Crystal & Space group & Method & Average Sr Bader charge [e] & Average U Bader charge [e] & Average Np Bader charge [e] & Average O Bader charge [e] \\
\hline
Sr2UNpO6 & #14 & r2SCAN+U & 1.60 & 2.53 & 2.47 & -1.37 \\